When Zr3GeO8(101) on Li2Te(110) is calculated with r2SCAN+rVV10, the ideal work of separation (W_sep) is 1.21 J m-2, the shortest distance across the interface is 1.87 angstrom and the interface dipole (ID) is -1.15 eV. We ran r2SCAN+rVV10 on C6H7CdI2NO in P-1 and found that its C 2p electron count per atom (filled states) is 2.7, its occupied C 2p band center relative to the valence band maximum is -5.03 eV, its O 2p electron count per atom (filled states) is 4.7, its occupied O 2p band center relative to the valence band maximum is -3.57 eV, its I 5p electron count per atom (filled states) is 5.6 and its occupied I 5p band center relative to the valence band maximum is -1.00 eV. We ran HSE06 hybrid DFT on ordered SnSe0.5S1.5 in P-1 and found that its theoretical E_g (monolayer) is 2.04 eV. When the (100) face of Ga4Cu4Ca3 in I-43m (11.2-Å-thick slab) is calculated with r2SCAN meta-GGA, the electronic density of states near the Fermi level (within about 0.2 eV) is 0.628 states/eV per atom. When weberite-type CrNiAg2F7 is calculated with r2SCAN+U, the N_V (300 K) is 3e+20 per cm³, the energy offset ΔE to the next same-spin valence band is 0.00 eV and the energy separation between the spin-up and spin-down valence-band maxima is 0.04 eV. We ran DD-r2SCANH+SOC on SiHCl3 in P63 (under an applied pressure of 2 GPa) and found that its theoretical band gap E_g is 9.54 eV. We ran HSE06 hybrid DFT on Pb5S6 in C2/m (same cell size and shape as Sn5S6) and found that its theoretical band gap E_g is 0.00 eV. When Sr3Mg4 in I4/mmm is calculated with r2SCAN meta-GGA, the mean Bader basin volume V_Bader of Sr is 29.7 Å3 and the mean Bader basin volume V_Bader of Mg is 39.3 Å3. We ran r2SCAN meta-GGA on NiY4SeS2 in P2/m and found that its mean atomic volume is 22.2 Å^3/atom. We ran r2SCAN+rVV10 and r2SCAN on carbon oxysulfide in R3m (remark: signs depend on the cell's orientation) and found that its piezoelectric constant e15 is 0.01 C m⁻², its piezoelectric constant e22 is 0.03 C m⁻², its piezoelectric constant e31 is 0.03 C m⁻² and its piezoelectric constant e33 is 0.27 C m⁻². We ran r2SCAN meta-GGA on Ga3CuO6 in Ia-3 and found that its mean atomic volume is 9.9 Å^3/atom. We ran DD-RSH-CAM with spin-orbit coupling on CuCaLiSiS4 in P21/c and found that its theoretical DD-RSH-CAM minimum direct gap minus fundamental gap is 0.09 eV.